N2O4 [Im-3] by r2SCAN+rVV10 → STH level depth 2.15 eV, stabilisation energy of the self-trapped hole relative to the delocalised hole 0.841 eV
In2TeSe4 [I4/m] by r2SCAN+rVV10 → STH level depth 0.65 eV, stabilisation energy of the self-trapped hole relative to the delocalised hole 0.20 eV
MgP2O6 [C2/c] by DFT-r2SCAN → STH level depth 2.53 eV, stabilisation energy of the self-trapped hole relative to the delocalised hole 0.968 eV
monoclinic Li2CO3 by DFT-r2SCAN → STH level depth 2.66 eV, stabilisation energy of the self-trapped hole relative to the delocalised hole 1.132 eV